Calculated properties

At the r²SCAN+rVV10 level, monoclinic C<sub>3</sub>H<sub>9</sub>NOSi [No. 14] shows a conventional cell volume (60 atoms) of 557.4 Å³.
At the PET-MAD-S 1.6 (machine-learned potential) level, rhombohedral ordered Hf<sub>0.6</sub>Zr<sub>0.4</sub>N [No. 166] shows a conventional cell volume (hexagonal axes, 30 atoms) of 355.4 Å³ and a volume per atom of 11.85 Å³.
According to rev-vdW-DF2, Ga2B2N3As [P3m1] has a cell volume (8 atoms) of 102.1 Å³.
At the r²SCAN level, cubic ordered AgCl<sub>0.75</sub>Br<sub>0.25</sub> [No. 221] shows a volume of the conventional unit cell (8 atoms) of 176.5 Å³.
At the r²SCAN level, monoclinic SrAgVO<sub>4</sub> [No. 14] shows a conventional cell volume (28 atoms) of 400.4 Å³.
At the GGA-PBEsol level, I-gold(I) bromide shows a volume of the unit cell (Z = 8) of 446.2 Å³.
According to rVV10, monoclinic InAl<sub>2</sub>SeS<sub>2</sub> [No. 12] has a unit cell volume (Z = 4) of 605.2 Å³ and a volume per atom of 25.22 Å³.
At the DFT-LDA level, hexagonal Ti<sub>4</sub>AlC<sub>2</sub>S [No. 187] shows a conventional cell volume (Z = 1) of 100.6 Å³.
At the r²SCAN+U+rVV10 level, rhombohedral Tl<sub>6</sub>CoCl<sub>8</sub> [No. 166] shows a volume of the conventional unit cell (hexagonal axes) of 1468 Å³, a number of atoms in the cell of 45 and a volume per atom of 32.63 Å³.
At the r²SCAN+SOC level, orthorhombic WRh [No. 51] shows a unit cell volume of 58.49 Å³, a number of atoms in the cell of 4 and a volume per atom of 14.62 Å³.
At the r²SCAN level, orthorhombic Sc<sub>8</sub>IrAl<sub>2</sub> [No. 71] shows a cell volume V (Z = 2) of 473.4 Å³ and a volume per atom of 21.52 Å³.
According to r²SCAN+D3(BJ), H<sub>4</sub>NF-I has a cell volume V (Z = 2) of 120.4 Å³.
According to r²SCAN, Mg2Ir2Si [C2/c] has a cell volume V (Z = 4) of 343.2 Å³.
According to r²SCAN+rVV10, Rb3Cd7TlIn3Sb13 [R3m] has a unit cell volume (hexagonal axes) of 2657 Å³ and a number of formula units Z of 3.
At the r²SCAN level, trigonal BiCdNpO<sub>6</sub> [No. 163] shows a cell volume of 267.7 Å³ and a number of formula units Z of 2.
According to rev-vdW-DF2, hexagonal B<sub>2</sub>NAs [No. 187] has a volume of the unit cell (Z = 1) of 53.94 Å³.